r2SCAN gives Mn<sub>3</sub>TiN<sub>3</sub> (P4/mmm, No. 123) a volumetric mass density of 5.92 g/cm^3, a cohesive energy of 5.07 eV atom⁻¹ and a DOS at the Fermi level of 0.30 per eV per atom. r²SCAN+U predicts that Ra<sub>3</sub>Y<sub>2</sub>Cu<sub>2</sub>PtO<sub>10</sub> (C2/m, No. 12) has a volumetric mass density of 8.26 g/cm^3 and a formation energy with SOC of -2.426 eV atom⁻¹. r²SCAN+rVV10 gives CdAlSbTe (R3m, No. 160) (treated as non-magnetic) a volumetric mass density of 5.10 g/cm^3 and a cohesive energy of 2.95 eV atom⁻¹. r²SCAN+rVV10 predicts that Mg2Sb3I (C2/c) has a volumetric mass density of 4.52 g/cm^3, a ΔE vs. competing phases of 57 meV/atom and a cohesive energy of 2.70 eV atom⁻¹. r2SCAN predicts that LiAl2TaW2N6 (C2221) has a volumetric mass density of 10.49 g/cm^3, a ΔE vs. competing phases of 31 meV/atom and a cohesive energy of 6.28 eV atom⁻¹. r2SCAN predicts that CoNiSi<sub>4</sub> (R-3m, No. 166) has a volumetric mass density of 5.04 g/cm^3, a ΔE vs. competing phases of -26 meV/atom, a cohesive energy of 5.09 eV atom⁻¹ and a DOS at the Fermi level of 0.17 per eV per atom. r2SCAN gives Zr2TcIn (Fm-3m) a volumetric mass density of 8.28 g/cm^3, a ΔE vs. competing phases of 159 meV/atom, a cohesive energy of 5.31 eV atom⁻¹ and a DOS at the Fermi level of 0.52 per eV per atom. r²SCAN+rVV10 gives amorphous In83Sn10Si7 oxide (remark: a learned potential made the glass) a gravimetric density of 6.594 g/cm^3, a Young's modulus E of 107.700 GPa, a mean cationic coordination number ⟨CN⟩ of 5.537, a mean bond distance of 2.124 Å and a formation energy per atom of -1.877 eV atom⁻¹. r2SCAN predicts that TaV2In (P4/mmm) has a volumetric mass density of 9.76 g/cm^3, a ΔE vs. competing phases of 63 meV/atom, a cohesive energy of 4.98 eV atom⁻¹ and a DOS at the Fermi level of 0.31 per eV per atom. a learned potential gives (SiO<sub>2</sub>)<sub>0.718</sub>(La<sub>2</sub>O<sub>3</sub>)<sub>0.192</sub>(Al<sub>2</sub>O<sub>3</sub>)<sub>0.09</sub> glass a specific mass of 3.654 g/cm^3, an atomic density of 68.210 atoms/nm³ and a mean cationic coordination number of 4.945. r²SCAN+rVV10 gives amorphous Si37Ge23Te40 (remark: a learned potential made the glass) a specific mass of 4.44 g/cm^3. r2SCAN gives Y<sub>2</sub>Pt<sub>4</sub>ZnSn<sub>3</sub> (P-4m2, No. 115) a volumetric mass density of 11 g/cm^3. r2SCAN predicts that NiRh<sub>3</sub>O<sub>8</sub> (P2, No. 3) has a volumetric mass density of 6.89 g/cm^3, a ΔE vs. competing phases of 60 meV/atom, a cohesive energy of 4.52 eV atom⁻¹ and a DOS at the Fermi level of 0.26 per eV per atom. r²SCAN+rVV10 gives Te<sub>70</sub>Ge<sub>30</sub> glass (remark: a learned potential made the glass) a gravimetric density of 5.412 g/cm^3, a Young's modulus E of 21.908 GPa, a mean coordination number ⟨r⟩ of 2.690, a mean bond distance of 2.694 Å and a formation energy per atom of 0.063 eV atom⁻¹. r²SCAN+rVV10 gives FeAlSb (P3m1) a volumetric mass density of 5.27 g/cm^3, a ΔE vs. competing phases of 162 meV/atom, a cohesive energy of 3.85 eV atom⁻¹ and a DOS at the Fermi level of 0.39 per eV per atom. r2SCAN predicts that LaPtNbO6 (F-43m) has a volumetric mass density of 7.23 g/cm^3, a ΔE vs. competing phases of 184 meV/atom and a cohesive energy of 5.98 eV atom⁻¹. r2SCAN predicts that Ir2MnGa (P4/mmm) has a volumetric mass density of 15.24 g/cm^3, a ΔE vs. competing phases of 22 meV/atom, a cohesive energy of 5.56 eV atom⁻¹ and a DOS at the Fermi level of 0.38 per eV per atom. r2SCAN gives La12Ni5In (Immm) (no spin) a volumetric mass density of 6.59 g/cm^3, a cohesive energy of 4.32 eV atom⁻¹ and a DOS at the Fermi level of 0.888 per eV per atom. HSE06+D3 predicts that Al<sub>2</sub>PbBr<sub>6</sub> (R3, No. 146) has a volumetric mass density of 3.826 g/cm^3, an average nearest-neighbor distance of 2.445 Å, an a of 6.944 Å, a c-axis lattice parameter of 23.09 Å and an average of the 4 shortest interatomic distances from the Al site of 2.396 Å. a learned potential predicts that Si<sub>7</sub>As<sub>16</sub>Se<sub>77</sub> glass (at.%) has a specific mass of 3.968 g/cm^3, an atomic density of 31.959 atoms/nm³ and an average coordination of 2.305. r2SCAN gives Ba<sub>5</sub>O<sub>4</sub> (I4/m, No. 87) a volumetric mass density of 5.69 g/cm^3, a ΔE vs. competing phases of 73 meV/atom, a cohesive energy of 4.78 eV atom⁻¹ and a DOS at the Fermi level of 0.32 per eV per atom. r2SCAN predicts that In2Ga3N5 (C2) has a volumetric mass density of 6.55 g/cm^3, a ΔE vs. competing phases of 38 meV/atom and a cohesive energy of 4.12 eV atom⁻¹. r2SCAN predicts that BaHgIn (Imm2, No. 44) has a volumetric mass density of 7.76 g/cm^3, a ΔE vs. competing phases of -7 meV/atom and a DOS at the Fermi level of 0.44 per eV per atom. r²SCAN+rVV10 gives Ta<sub>2</sub>MoTe<sub>2</sub>S<sub>4</sub> (P3m1, No. 156) a volumetric mass density of 7.05 g/cm^3.